WC run on InGa5As3Bi3 (P3m1) finished: unit cell volume (12 atoms) = 342.3 Å³, volume per atom = 28.52 Å³
GGA-PBE run on SiO₂ (P6₃22) finished: unit cell volume = 195.4 Å³, number of formula units Z = 4